[HSE06] RbK2LiGe3Si (space group Pnma): calculated energy gap = 1.9 eV
[r2SCAN+rVV10] antiperovskite Sr3BiN(110) grown on tetragonal Ba2PbO4(001): ideal work of separation = 0.91 J/m², closest atomic contact across the interface = 2.27 angstrom
[HSE06] CaAlTaO5 (space group C2/c), N on O's site, site 4e at 0 0.07 0.25 (remark: further charges may be stable): (-1/0) defect level above the top of the valence band = 2.19 eV, (-1/0) defect level below the bottom of the conduction band = 3.35 eV
[r2SCAN] Sr23ZnZr4O32 (221) (space group Cm, no. 8): γ_surf = 1.0 J/m²
[r2SCAN] LaAu4Ge (space group Cmcm, no. 63): reflectivity (450 nm) = 49 %, reflectivity (550 nm) = 57 %, reflectivity (633 nm) = 58 %, reflectivity (650 nm) = 58 %
[r2SCAN] lithium disilicate (Li2Si2O5) (space group Pbcn, no. 60): O rms displacement from equilibrium along a, ⟨u_a²⟩^(1/2), at 298 K = 0.096 angstrom, RMS atomic displacement (O, b axis, 298 K) = 0.088 angstrom, 298 K rms displacement ⟨u_c²⟩^(1/2) of oxygen atoms = 0.095 angstrom
[HSE06] cubic Laves phase YbIr2, lutetium replacing ytterbium, 1 in 8: density of states within about 0.4 eV of the Fermi energy = 0.490 states/eV per atom
[r2SCAN] CrRuIrGa (space group R3m, no. 160), +2% uniaxial strain along [1-100]: elastic strain energy = 6.000 meV/atom, uniaxial normal stress (compression negative) = 6.986 GPa
[HSE06+D3(BJ)] Ge2VF8 (space group C2/m, no. 12), neutral vacancy on the fluorine sublattice (next to 1 V), 33-atom cell, from the pure elements (remark: doubtful: it includes the strain energy of another functional's geometry): defect formation enthalpy ΔH_f = 3.6 eV
[HSE06] AgCuCdGeS4 (space group I-4): m_e* = 0.18 m_0
[r2SCAN with HSE06 band edges] theta-alumina, silicon replacing aluminum, site 4i at 0.09 0 0.3, in the growth that favours it most (remark: further charges may be stable): formation energy at the VBM for charge state +1 = -3.48 eV, formation energy at the VBM for charge state -1 = 8.99 eV
[r2SCAN] SrLuIO6 (space group P-31c, no. 163): cell volume per atom = 15 Å³/atom
[r2SCAN+rVV10 shifted to the HSE06 gap] C6H10O2S (space group Pnma): energy at which direct absorption first reaches 1 per micrometre = 5.99 eV, calculated absorption onset relative to the band gap = 0.13 eV, energy at which direct absorption first reaches 10 per micrometre = 6.06 eV, direct absorption coefficient at 589 nm = 0.00 per μm, η_max of an ideal 0.5 μm thick solar cell (direct transitions only) = 0.0 %
[r2SCAN] Rb3Al2(PO4)3 (space group Cmc2_1, no. 36): ΔH_f = -2.7 eV atom⁻¹
[PBEsol+DMFT] Ti2AlC (space group R-3m, no. 166): largest paramagnetic-state d-shell local moment at long times = 0.039 μ_B, largest instantaneous d-electron local moment = 1.551 μ_B, m*/m_band = 1.099
[r2SCAN+U] Mn15O20Br6 (space group Fm-3m), at 300 K (remark: These force constants put the top of the spectrum at 667 cm⁻¹, where frozen waves give 708, so the fit is doubtful): ω at 50% κ_ph accumulation = 57 cm-1, ω at 90% κ_ph accumulation = 173 cm-1
[HSE06] Sr2Ag2BiSb (space group P-6m2, no. 187): calculated energy gap = 0.2 eV
[r2SCAN] Au2AgSn (space group Pmmn, no. 59), Sn-119 Mossbauer data: Sn IS vs. CaSnO3 or SnO2 = 2.36 mm/s, quadrupole splitting (QS) at the Sn site = 0.44 mm/s, principal EFG component V_zz at the Sn site = -5.08 ×10²¹ V/m², asymmetry parameter of the electric field gradient at Sn = 0.47
[r2SCAN] Zn17In2 (space group R-3m, no. 166): calculated energy gap = 0.0 eV
[r2SCAN+rVV10] AgUSe3 (space group R-3, no. 148): principal EFG component V_zz at the Ag site = 0.76 ×10²¹ V/m², asymmetry parameter of the electric field gradient at Ag = 0.00, principal EFG component V_zz at the Se site = -6.09 ×10²¹ V/m², asymmetry parameter of the electric field gradient at Se = 0.20
[PET-OMat-S (machine-learned potential)] LiMnAs (space group P4/nmm) (remark: not the ground state): cell volume per atom = 14 Å³/atom
[r2SCAN] SrAg2InGa (space group Imm2, no. 44): SC gap = 0.026 meV, London penetration length = 45 nm, SC coherence length (ξ) = 4700 nm, phonon-enhanced Sommerfeld coefficient = 6.2 mJ/(K² mol of formula units), Fermi-level density of states g(E_F) summed over spin = 0.37 per eV per atom, ω_p = 5.2 eV
[r2SCAN+U] Ba2Cu(AsO4)2 (space group C2/m, no. 12): number of 4p electrons per arsenic atom in filled states = 1.2, centroid of the occupied As 4p PDOS (E_VBM = 0) = -4.37 eV, number of 2p electrons per oxygen atom in filled states = 5.1, centroid of the occupied O 2p PDOS (E_VBM = 0) = -2.19 eV
[HSE06] rhombohedral acetamide (C2H5NO): calculated energy gap = 6.6 eV
[HSE06] MnGaGe (space group P4/nmm, no. 129), lithium replacing gallium, 1 in 8: density of states within about 0.4 eV of the Fermi energy = 0.256 states/eV per atom, spin polarization P close to the Fermi level = -4.42 %, cell spin magnetic moment = 29.59 μ_B, maximum local spin moment = 3.978 μ_B
[r2SCAN+rVV10] tetragonal NbAs(101) grown on cubic CdTe(110) (remark: this method failed a lab check: work of separation): ideal work of separation = 1.19 J/m²
[PBEsol] Cd3HgZn2Se6 (space group P3m1, no. 156): cell volume per atom = 26 Å³/atom
[r2SCAN] Sc2Ti2O7 (space group C2/c), (221) surface: surface ionization energy = 6.9 eV
[r2SCAN] La2RhIrGa (space group P4/nmm, no. 129): interband ε_2 at 0.5 eV = 32, interband ε_2 at 0.75 eV = 32, interband ε_2 at 1 eV = 21, interband ε_2 at 1.25 eV = 28, interband ε_2 at 1.5 eV = 31, interband ε_2 at 2 eV = 23
[PET-OMat-S (machine-learned potential)] PbSn4S5 (space group R-3m, no. 166): ΔH_f = -0.4 eV atom⁻¹
[the study of a defect in DD-RSH-CAM (with r2SCAN's lattice and size correction)] AlNbO3 (space group P-6m2, no. 187), interstitial hydrogen: DD-RSH-CAM donor transition level below the conduction band minimum = 1.11 eV, E_A − E_VBM of the defect (DD-RSH-CAM) = 0.96 eV, min(E_T − E_V, E_C − E_T) for the deepest defect level in DD-RSH-CAM = 0.96 eV, DD-RSH-CAM formation energy of H_i⁺ at the VBM referenced to H2 gas = 1.39 eV
[r2SCAN] VNiRuPt (space group Pmmm, no. 47): number of 3d electrons per vanadium atom in filled states = 3.8, occupied V 3d band center relative to the Fermi level = -2.56 eV, number of 3d electrons per nickel atom in filled states = 8.7, occupied Ni 3d band center relative to the Fermi level = -2.23 eV, number of 4d electrons per ruthenium atom in filled states = 7.4, occupied Ru 4d band center relative to the Fermi level = -2.95 eV